Calculated properties

Q: What does PET-OMat-S (machine-learned potential) give for Li2SbNbO6 (R-3)?
A: The volume of the conventional unit cell (hexagonal axes, 30 atoms) is 326.9 Å³.

Task: estimate the PET-OMAD-S (machine-learned potential) result for TaMoN (Cm).
Answer: volume of the unit cell 74.32 Å³, number of atoms in the cell 6 and volume per atom 12.39 Å³

Task: estimate the r2SCAN result for PbGe3SSe3 (Cm) (remark: doubtful: it relaxed to a cell whose proportions differ from the given one's by over 8%).
Answer: unit cell volume (16 atoms) 394.1 Å³

Task: estimate the PET-OMAD-S (machine-learned potential) result for Ba2Cd (I4/mmm).
Answer: conventional cell volume 262.4 Å³ and number of formula units Z 2

Task: estimate the PET-MAD-S 1.6+D3(BJ) (machine-learned potential) result for K2AgP (Cmcm).
Answer: unit cell volume (Z = 4) 434.3 Å³

Task: estimate the PBEsol result for AlInZr2N4 (Cmmm).
Answer: volume of the conventional unit cell 183.7 Å³ and number of formula units Z 2

Task: estimate the r2SCAN+rVV10 result for TaCu3Po2Se2 (Cmm2).
Answer: cell volume V 395.8 Å³ and number of atoms in the cell 16

Q: What does PBEsol+U+D3(BJ)-ATM give for VSbO5 (P4/nmm) (remark: doubtful: it relaxed to a cell whose proportions differ from the given one's by over 8%)?
A: The conventional cell volume is 181.2 Å³, the number of formula units Z is 2 and the volume per atom is 12.94 Å³.

Q: What does PBEsol give for Hf4Al2CO (P-3m1)?
A: The conventional cell volume (8 atoms) is 125.9 Å³ and the volume per atom is 15.74 Å³.

Task: estimate the PBEsol+U result for titanium(IV) oxide (P3_221).
Answer: unit-cell volume (Z = 3) 182.7 Å³ and volume per atom 20.30 Å³

Q: What does r2SCAN+rVV10 give for FrRhF6 (R-3)?
A: The unit-cell volume (hexagonal axes) is 412.6 Å³ and the number of formula units Z is 3.

Task: estimate the r2SCAN result for RaB2O4 (Pbcn).
Answer: cell volume 423.1 Å³ and number of formula units Z 4

Task: estimate the PBEsol result for CdHgTe2 (R3m).
Answer: unit cell volume (hexagonal axes) 410.3 Å³ and number of atoms in the cell 12

Task: estimate the LAK result for Sc2LuAlO6 (P-6m2).
Answer: cell volume V (Z = 1) 123.0 Å³

Task: estimate the r2SCAN result for Ba3SrRh2O9 (P-3m1).
Answer: unit cell volume (Z = 1) 219.1 Å³

Q: What does r2SCAN give for Ga2Si2O7 (P2_1/c)?
A: The cell volume V (Z = 2) is 240.9 Å³ and the volume per atom is 10.95 Å³.

Q: What does r2SCAN give for CaZnTaN3 (Cc)?
A: The cell volume (24 atoms) is 346.6 Å³ and the volume per atom is 14.44 Å³.

Task: estimate the HSE06 result for YCuAlGa (Cmc2_1).
Answer: cell volume V 287.6 Å³ and number of atoms in the cell 16

Q: What does LDA give for Pb6S5Se (C2/m)?
A: The unit cell volume is 597.8 Å³, the number of formula units Z is 2 and the volume per atom is 24.91 Å³.

Q: What does r2SCAN+rVV10 give for Rb3CrPu2Te6 (C2/m)?
A: The conventional cell volume (Z = 2) is 864.5 Å³.

Q: What does PET-OMAD-S (machine-learned potential) give for YHf2B6 (R-3m)?
A: The conventional cell volume (hexagonal axes) is 280.1 Å³ and the number of formula units Z is 3.

Q: What does vdW-DF give for Ba2La2O2S3 (C2/m)?
A: The conventional cell volume is 496.9 Å³ and the number of formula units Z is 2.

Task: estimate the PBEsol result for NdVO3 (Pm-3m).
Answer: conventional cell volume 55.03 Å³, number of formula units Z 1 and volume per atom 11.01 Å³

Q: What does optB86b-vdW give for TiTe (Pnma)?
A: The unit cell volume (Z = 4) is 169.5 Å³ and the volume per atom is 21.19 Å³.